Calculated properties

1. L12 Ni3Fe (space group Pm-3m), -1.2% biaxial strain in the (001) plane: PBEsol lowest ω_opt(Γ) (< 0 if imaginary) 206.2 1/cm
2. C9H12LiNO3 (space group P-1, triclinic): r²SCAN+rVV10 carbon 2p occupation number per atom 2.8, centre of gravity of the occupied C 2p states with respect to the top of the valence band -4.94 eV, oxygen 2p occupation number per atom 4.7, centre of gravity of the occupied O 2p states with respect to the top of the valence band -3.83 eV, nitrogen 2p occupation number per atom 3.3, centre of gravity of the occupied N 2p states with respect to the top of the valence band -5.93 eV
3. chalcopyrite AgGaS2 (space group I-42d), Ga vacancy: r²SCAN with HSE06 band edges (remark: further charges may be stable) unpaired electron count at charge +2 1, unpaired electron count at charge +1 0.00, unpaired electron count at charge 0 1, unpaired electron count at charge -1 2, unpaired electron count at charge -2 1, unpaired electron count at charge -3 0.00
4. kyanite (Al2SiO5), Al self-interstitial: r²SCAN with HSE06 band edges (remark: further charges may be stable) ZPL (h⁺ capture at q = +2) 4.94 eV, lattice reorganization energy λ (h⁺ capture, initial q = +2) 2.14 eV, Eem (radiative h⁺ capture, initial charge +2) 2.80 eV, FWHM at 300 K of the luminescence from hole capture by a centre of charge +2 0.94 eV
5. PbPdSe2O6 (space group C2/c, monoclinic): SevenNet-l3i5 (machine-learned potential) bulk elastic modulus 36 GPa
6. SrV2O6 (space group C2/m, monoclinic): MACE-MPA-0 (machine-learned potential) lowest ω_opt(Γ) (< 0 if imaginary) 73.69 1/cm
7. HfRh3B (space group Pm-3m, cubic), p-type conduction: r²SCAN+SOC (remark: The undoped crystal's own electrons and holes change the coefficient by 10 μV/K or more up to 10²⁰ per cm³ at 300 K, up to 10²¹ at 600 K and up to 10²¹ at 900 K, and the second set's often at heavier doping and lower temperature too. Those values, of which some even have their sign reversed, hang on the gap, and on giving electrons and holes the same relaxation time. r2SCAN usually makes a gap too narrow. HSE06 gives these bands a gap of 0.11 eV) Seebeck coefficient at 900 K and a carrier concentration of 1e+18 cm⁻³ -20 μV/K, Seebeck coefficient at 900 K and a carrier concentration of 1e+19 cm⁻³ -15 μV/K, Seebeck coefficient at 900 K and a carrier concentration of 1e+20 cm⁻³ 34 μV/K, Seebeck coefficient at 900 K and a carrier concentration of 1e+21 cm⁻³ 188 μV/K
8. Ca3Mg4 (space group P6_3/m, hexagonal): r2SCAN unscreened Drude plasma energy 3.65 eV, lowest bare plasma energy over all polarisations 3.57 eV, lowest bulk plasmon energy 9.69 eV, localized surface plasmon resonance quality factor −ε1/ε2 at 633 nm 2.1, absorptance averaged over the solar spectrum in the opaque limit 19 %, VLT (10 nm film) 50 %
9. Mg3TiRh4 (space group R-3m, rhombohedral): r2SCAN average interband dielectric loss factor ε″ over the 800–2500 nm band 28
10. Ti2FeRu (space group Fm-3m, cubic): r2SCAN real part of the dielectric constant at a wavelength of 633 nm 23, Im(ε) at 633 nm 41
11. RhPt2Zn (space group I4/mmm), (100) surface, 7.7 Å film: r2SCAN magnetic moment per atom 0.15 Bohr magnetons per atom
12. Ru9Ir7 (space group P3m1), Au substituting for Ru (site 8 of 9), 3.7% Au: r2SCAN electronic DOS in a window of about ±0.4 eV centered on the Fermi energy 0.917 states/eV per atom